Calculated properties

Compound & Symmetry & System & Theory & Result \\
\hline
Zr$_2$SbP & P6$_3$/mmc & free holes & HSE06 with spin–orbit coupling & peak τ-scaled power factor σS²/τ at 300 K 0.90 ×10¹⁰ W/(m K² s); peak τ-scaled power factor σS²/τ at 600 K 2.3 ×10¹⁰ W/(m K² s); peak τ-scaled power factor σS²/τ at 900 K 2.8 ×10¹⁰ W/(m K² s) \\
ScVAu$_4$ & P4/mmm & (110) facet, 9.7 Å slab & DFT-PBEsol & workfunction 4.50 eV \\